DFT results

ordered Hg0.25Zn0.75S0.25Se0.75 [Cm] by HSE06 hybrid DFT → cell volume V (16 atoms) 379.6 Å³, volume per atom 23.73 Å³
Mn3MoTe4 [P-43m] by SOGGA (remark: doubtful) → unit cell volume (8 atoms) 191.8 Å³
SbPS4 (antimony thiophosphate) [P-1] by r2SCAN+rVV10 → unit cell volume (72 atoms) 1846 Å³
AgIn5 [I4/mcm] by HSE06 hybrid DFT → unit-cell volume (Z = 4) 605.6 Å³
K4RbCsI6 [C2/m] by DFT (PBEsol) → unit cell volume 1104 Å³, number of atoms in the cell 24
ordered Ga0.2Al0.8P0.2Sb0.8 [Imm2] by HSE06 hybrid DFT → unit cell volume 546.4 Å³, number of atoms in the cell 20
GaCuLa [Imm2] by PET-OMat-S (machine-learned potential) → cell volume V (12 atoms) 259.9 Å³, volume per atom 21.66 Å³
ordered YGa0.5Al0.5O3 [R3] by DFT (PBEsol) → cell volume V (hexagonal axes, 30 atoms) 317.6 Å³, volume per atom 10.59 Å³
Zr3HfC2 [P-3m1] by r2SCAN meta-GGA → cell volume V 205.8 Å³, number of formula units Z 2
AlGaO3 [P63/mmc] by HSE06 hybrid DFT → unit cell volume (Z = 2) 94.80 Å³
NbTa5N6 [Imm2] by LAK → cell volume V 280.1 Å³, number of formula units Z 2, volume per atom 11.67 Å³
ZnZr3C [Cmcm] by r2SCAN meta-GGA → volume of the unit cell 355.4 Å³, number of atoms in the cell 20, volume per atom 17.77 Å³